Task: estimate the DD-RSH-CAM with spin-orbit coupling result for double perovskite InBa₂SbO₆.
Answer: theoretical smallest vertical gap relative to the band gap E_g, both from DD-RSH-CAM 0.00 eV